Compound	Space group	System	Theory	Remark	Seebeck coefficient S at T = 900 K and doping concentration 1e+18 cm⁻³ [uV/K]	Seebeck coefficient S at T = 900 K and doping concentration 1e+19 cm⁻³ [uV/K]	Seebeck coefficient S at T = 900 K and doping concentration 1e+20 cm⁻³ [uV/K]	Seebeck coefficient S at T = 900 K and doping concentration 1e+21 cm⁻³ [uV/K]
AgZnInSe3	Cm	holes in the valence band	r2SCAN+SOC	The undoped crystal's own electrons and holes change the coefficient by 10 μV/K or more up to 10¹⁹ per cm³ at 600 K and up to 10¹⁹ at 900 K, and the second set's often at heavier doping and lower temperature too. Those values, of which some even have their sign reversed, hang on the gap, and on giving electrons and holes the same relaxation time. r2SCAN usually makes a gap too narrow. HSE06 gives these bands a gap of 0.93 eV	-117	220	269	91